Calculated properties

crystal, symmetry, functional, power factor S²σ at optimal electron doping at 600 K for a relaxation time of 10 fs [μW/(cm K²)], "n-type PF_max (best axis, 600 K, τ = 10 fs) [μW/(cm K²)]", maximum p-type power factor at 600 K (τ = 10 fs) [μW/(cm K²)], "p-type PF_max (best axis, 600 K, τ = 10 fs) [μW/(cm K²)]", hole conductivity effective mass at p = 10²¹ cm⁻³ and 600 K [m_0], Seebeck coefficient at 600 K and a hole concentration of 10²¹ cm⁻³ in the constant relaxation time approximation [μV/K]
Cd2MgS3, Cmc21, "Boltzmann transport at a constant relaxation time (r²SCAN's bands fitted to HSE06's, with spin-orbit coupling)", 5.3, 5.5, 33.4, 38.5, 1.66, 140.4